DFT results

HSE06 predicts that CoNiZrSi2 (F222) has a unit cell volume (Z = 12) of 796.7 Å³.
rev-vdW-DF2 predicts that NiSbO3 (P4mm) has a cell volume V (5 atoms) of 56.27 Å³ and a volume per atom of 11.25 Å³.
r2SCAN predicts that NaSc2Ti4Nb4N11 (P-3m1) has a cell volume V (22 atoms) of 231.2 Å³.
r2SCAN gives K6BiF12 (R-3) a unit-cell volume (hexagonal axes) of 1198 Å³, a number of formula units Z of 3 and a volume per atom of 21.02 Å³.
PBEsol gives HfTi2Ga4 (Immm) a volume of the unit cell of 225.4 Å³ and a number of atoms in the cell of 14.
PET-MAD-S 1.6 (machine-learned potential) predicts that YScCS (P-3m1) has a unit cell volume of 138.6 Å³ and a number of formula units Z of 2.
r2SCAN gives TaFeAs (Pnma) a unit-cell volume of 167.2 Å³, a number of atoms in the cell of 12 and a volume per atom of 13.93 Å³.
HSE06 predicts that Tl4Al2O5 (C2) has a unit cell volume of 409.9 Å³ and a number of atoms in the cell of 22.
PET-OMat-S (machine-learned potential) predicts that NiCr2S4 (C2/m) has a conventional cell volume of 220.0 Å³ and a number of formula units Z of 2.
PBEsol predicts that MgCu2SiSe4 (Pmn21) has a cell volume V of 345.2 Å³ and a number of formula units Z of 2.
PET-OMat-S (machine-learned potential) gives V2CoNi3 (P4/mmm) a volume of the unit cell (Z = 1) of 69.10 Å³.
r2SCAN+D3(BJ)-ATM gives InGaP2 (R-3m) a unit cell volume (hexagonal axes, 24 atoms) of 548.2 Å³ and a volume per atom of 22.84 Å³.